{"formula": "Ir₂PdGe", "sg": "Pmc2₁", "xc": "r2SCAN", "unit cell volume [Å³]": 1183, "number of formula units Z": 20}